Formula	Symmetry	System	Functional	Remark	Result	measured
Al5Sb4P	R3m	-	HSE06	-	calculated least direct gap 0.95 eV; calculated band gap with spin-orbit coupling 0.73 eV	-
Ga4AlBAs6	P3m1	+2% biaxial strain in the (11-20) plane	vdW-DF2	-	volume 24.6 Å³/atom	-
BaAgTeF	P4/nmm	Te antisite on the F site (Te$_\text{F}$), growth conditions most conducive to defect formation	r²SCAN+rVV10 with HSE06 band edges	further charges may be stable	formation energy with Fermi level at valence band top (charge -1) 4.24 eV	-
La$_{4}$Si$_{2}$O$_{7}$Se$_{3}$	I4$_{1}$/amd	F-on-Se substitution (F$_\text{Se}$), 4a site (0, 0.75, 0.12), most favorable growth conditions for the defect	r²SCAN with HSE06 band edges	-	formation energy with Fermi level at valence band top (charge +1) -1.29 eV; formation energy with Fermi level at valence band top (charge 0) 1.94 eV	-
Zr$_{5}$Fe$_{2}$Au	I4/mcm	-	r2SCAN	-	states at the Fermi level 0.82 per eV per atom	-
rutile germanium dioxide	-	-	r²SCAN+rVV10	-	net magnetic moment 0.00 μB/atom	-
Ag$_{2}$CdSiSSe$_{3}$	Cm	Cu-on-Cd substitution (Cu$_\text{Cd}$), 1 out of 4	RS-DDH	doubtful: the moment doesn't fit the electron count, so bands are partly filled on this k-mesh	calculated widest gap near the Fermi level 1.088 eV; calculated gap between filled and empty levels 0.000 eV; net spin moment of the cell 0.750 μB; largest spin moment on one atom 0.173 μB	-
Rb$_{2}$FeIF$_{6}$	I4/mmm	-	HSE06	-	calculated least direct gap 3.27 eV; calculated band gap with spin-orbit coupling 3.14 eV	-
BaScAs	P4/nmm	-	r²SCAN+rVV10	-	electrons per atom (filled shells, Ba 5p) 6.0; band centre from the Fermi level (filled shells, Ba 5p) -14.46 eV; electrons per atom (filled shells, Sc 3d) 2.0; band centre from the Fermi level (filled shells, Sc 3d) -1.79 eV; electrons per atom (filled shells, As 4s) 1.7; band centre from the Fermi level (filled shells, As 4s) -10.96 eV	-
ordered Ga$_{0.5}$Al$_{0.5}$Sb	R3m	-	r²SCAN+rVV10+SOC	-	volume 28.8 Å³/atom	-
Si(110)–ErSi interface, with Sb segregated at the interface	-	-	r²SCAN with HSE06 band edges	this method failed its lab check; 4f levels left out	electron barrier 0.46 eV; hole barrier 0.66 eV	-
Hg2Co2O2(SO4)2·H2O	Pbcm	-	r²SCAN+U	-	net magnetic moment 0.00 μB/atom	-
CrCo$_{2}$In Heusler alloy	-	-	WC	-	net magnetic moment 0.78 μB/atom	saturation moment per atom 0.275 μB (Heusler)
V$_{11}$RuSi$_{4}$	I$\bar{4}$2m	spin-orbit: if heavy	linear response in r²SCAN	-	electron-phonon coupling λ 0.87	-
(Nb$_{x}$Mo$_{1-x}$)$_{2}$O$_{5}$ (x = 0.875)	C2/c	configurationally random alloy	r2SCAN	-	volume 12.0 Å³/atom	-
Mn$_{3}$Sn	P6$_{3}$/mmc	+3.6% shear deformation between [0001] and [1$\bar{1}$00]	r2SCAN	doubtful	energy relative to the unstrained cell 4.048 meV/atom; shear stress 2.161 GPa	-
Ni2SiO5	Pm	-	r²SCAN+U	-	net magnetic moment 0.06 μB/atom	-
Fe$_{5}$Co$_{4}$Ge	R$\bar{3}$m	(0001) face	r2SCAN	-	work function 4.73 eV	-
Pd$_{5}$SnAs	P4/mmm	-	r2SCAN	-	states at the Fermi level per eV per atom of its element (Pd 4d) 0.37; states at the Fermi level per eV per atom of its element (Sn 5s) 0.058; states at the Fermi level per eV per atom of its element (Sn 5p) 0.67; states at the Fermi level per eV per atom of its element (As 4s) 0.10; states at the Fermi level per eV per atom of its element (As 4p) 0.47	-
Ta2Nb8Rh	C2/m	-	r2SCAN	-	volume 17.5 Å³/atom	-
Y2HfS5	Cmcm	-	r²SCAN+rVV10	-	hole mass (along c) 0.32 m_e; hole mass (along b) 1.4 m_e; hole mass (along a) 7.7 m_e	-
BaPbBr$_{2}$F$_{2}$	P4mm	-	r²SCAN shifted to the HSE06 gap+SOC	-	onset of direct absorption at 1 per μm 3.90 eV; calculated onset above band gap 0.10 eV; onset of direct absorption at 10 per μm 4.23 eV; direct absorption at 589 nm 0.00 per μm; efficiency of an ideal solar cell 0.5 μm thick by direct absorption 0.1 %	-
PtSnO$_{4}$	P2/m	-	r2SCAN	-	electron mass (at 2° from [101]) 0.28 m_e; electron mass (at 3° from [10−1]) 0.63 m_e; electron mass (along b) 0.64 m_e	-
AgRu(PO4)2	C2/m	at 600 K	r2SCAN	-	frequency below which heat is carried (50%) 99 cm-1; frequency below which heat is carried (90%) 306 cm-1	-